Compound	Space group	Functional	Néel point adopted for the spin-dynamics calculation [K]	Frequency of the highest-energy spin-wave excitations at room temperature [THz]	Linewidth of the highest spin-wave mode at room temperature [THz]
SrMn2As2	I4/mmm	UppASD on a fit to orders in HSE06	983	32.6	1.9